Calculated properties

## orthorhombic AlMnSr2Te5 in #36
HSE06 results
computed E_gap: 0.00 eV

## orthorhombic ordered Ba0.5Ca1.5IrAgN in #69
r2SCAN results
crystallographic density D_x: 7.048 g/cm^3
mean nearest-neighbour distance: 2.446 Å
cell parameter a: 7.529 Å
cell parameter along the b axis: 10.31 Å
length of lattice vector c: 10.76 Å
average distance from Ba to its 2 nearest neighbors: 2.808 Å